First-principles data

When CaSnP₂S₆ (P2₁) is calculated with r²SCAN+rVV10, the net moment is 0.00 μB/formula unit. When Cu2Se3 (R-3m) is calculated with r²SCAN+rVV10, the total magnetic moment per formula unit is 0.00 μB. When MnFePt (Imm2) is calculated with DFT (PBEsol) (remark: not the ground state), the total magnetic moment is 5.87 μB per formula unit. When LiMgMnIn₁₂Ga₂As₁₆ (Fmm2) is calculated with r²SCAN+rVV10 (remark: the magnetic order is undecided), the magnetic moment is 4.12 μB per formula unit. When CrPt₆Bi (P4/mmm) is calculated with rSCAN (remark: another spin order may be lower), the total magnetic moment per formula unit is 3.81 μB. We ran r2SCAN meta-GGA on Nb2Be2Zn (P4/mbm) and found that its magnetic moment is 0.00 μB/formula unit. We ran r2SCAN meta-GGA on L12 PtNi₃ (Pm3̄m) and found that its magnetic moment is 2.86 μB/formula unit. We ran r2SCAN meta-GGA on ScCoPtAg (Pmmm) (remark: another spin order may be lower) and found that its net magnetic moment per formula unit is 1.13 μB. We ran DFT (PBE) on Sc₅FeN₆ (P3̄m1) (remark: another spin order may be lower) and found that its net moment is 1.00 μB/formula unit. When SrNi₂F₆ (C2/m) is calculated with DFT (PBEsol) (remark: another spin order may be lower), the net magnetic moment is 4.00 μB/formula unit. We ran DFT (PBEsol) on FeCo₂Pt (Pmmm) (remark: another spin order may be lower) and found that its total magnetic moment is 6.25 μB/formula unit. When MnGaF₅·2H₂O (Imma) is calculated with r²SCAN+U, the magnetic moment per formula unit is 0.00 μB. When MgFeV₄O₁₂ (C2/c) is calculated with r²SCAN+U (remark: the magnetic order is undecided), the magnetic moment is 0.00 μB/formula unit. When CaB₅O₇F₃ (Cmc2₁) is calculated with r2SCAN meta-GGA, the magnetic moment is 0.00 μB/formula unit. We ran r2SCAN meta-GGA on Y2HfS5 (Pnma) and found that its magnetic moment is 0.00 μB per formula unit. We ran DFT (PBEsol) on Hg₂GeSiAs₄ (I4̄) and found that its magnetic moment is 0.00 μB/formula unit. When BeHI (Cmc2₁) is calculated with r²SCAN+rVV10, the magnetic moment is 0.00 μB per formula unit. We ran PBEsol+SOC on MnCo₂Tl₃ (P4/mmm) (remark: another spin order may be lower) and found that its magnetic moment per formula unit is 5.55 μB. When LiSrSn₂ (Cmcm) is calculated with r2SCAN meta-GGA, the net magnetic moment is 0.00 μB/formula unit. We ran r²SCAN+rVV10 on BaYAgTe₃ (Cmcm) and found that its magnetic moment is 0.00 μB per formula unit. When HfWO5 (P4/nmm) is calculated with r²SCAN+rVV10, the net magnetic moment is 0.00 μB/formula unit. When Li4CuAlSi2 (P-4m2) is calculated with r2SCAN meta-GGA, the net moment is 0.00 μB per formula unit. When Sr2N (P-3m1) is calculated with r2SCAN meta-GGA, the magnetic moment is 0.00 μB/formula unit. When Cr3Ir13 (Amm2) is calculated with DFT (PBEsol) (remark: doubtful; another spin order may be lower), the total spin moment per formula unit is 0.61 μB.